compound, space group, case, theory, remark, result
PdCo₃, P6₃/mmc, -, DFT-PBEsol, -, electron-phonon coupling strength in the minority spin channel 0.34; transport e-ph coupling strength of minority-spin electrons 0.35
Li3BS3, Pnma, "Cr on Li's site, site 8d at 0.17 0.51 0.6", r2SCAN with HSE06 band edges, further charges may be stable, luminescence band width at 300 K for capture of a hole by the defect with charge 0 0.48 eV